Calculated properties

Task: estimate the HSE06+SOC result for holes in V2O5 (No. 63).
Answer: Seebeck coefficient at 600 K and a carrier concentration of 1e+18 cm⁻³ 845 uV/K, Seebeck coefficient at 600 K and a carrier concentration of 1e+19 cm⁻³ 646 uV/K, Seebeck coefficient at 600 K and a carrier concentration of 1e+20 cm⁻³ 448 uV/K and Seebeck coefficient at 600 K and a carrier concentration of 1e+21 cm⁻³ 248 uV/K